Simulation summary

DFT (r2SCAN) predicts that GaSn5 (Cmmm) has a real part of the relative permittivity at 633 nm of -41 and an absorptive part ε2 of the complex permittivity for 633 nm light of 32.
DFT (r2SCAN) predicts that hexagonal intermetallic Y2ZrIr3 (#194) has a real part of the relative permittivity at 633 nm of -0.02 and an absorptive part ε2 of the complex permittivity for 633 nm light of 25.
DFT (r2SCAN) predicts that tetragonal intermetallic Ti5Mn4In (#123) has a real part of the relative permittivity at 633 nm of 8.5 and an absorptive part ε2 of the complex permittivity for 633 nm light of 25.
DFT (r2SCAN) predicts that tetragonal intermetallic La2GaSn8 (#123) has a real part of the relative permittivity at 633 nm of -17 and an absorptive part ε2 of the complex permittivity for 633 nm light of 28.